DFT results

When Ga3PAs2 [I-4m2] is calculated with SevenNet-0+D3(BJ) (machine-learned potential), the volume of the unit cell is 262.4 Å³, the number of formula units Z is 2 and the volume per atom is 21.86 Å³.
We ran PBEsol on VGe2 [P6222] and found that its cell volume V (9 atoms) is 128.6 Å³.
We ran r2SCAN+U+rVV10 on calcium superoxide [I4/mcm] and found that its unit cell volume is 241.8 Å³ and its number of atoms in the cell is 20.
We ran HSE06 on BaYSe2H [P4/mmm] and found that its conventional cell volume is 131.8 Å³ and its number of formula units Z is 1.
When BaPbO2 [Pm] is calculated with r²SCAN, the cell volume is 79.88 Å³ and the number of formula units Z is 1.
We ran r²SCAN on copper gallium disulfide [Amm2] and found that its conventional cell volume (Z = 8) is 600.2 Å³ and its volume per atom is 18.76 Å³.
When CsHF [C2/m] is calculated with PET-OMat-S (machine-learned potential) (remark: doubtful), the conventional cell volume (Z = 4) is 305.8 Å³.
We ran SCAN+rVV10 on CaAgAs [P63mc] and found that its unit cell volume (Z = 2) is 131.1 Å³.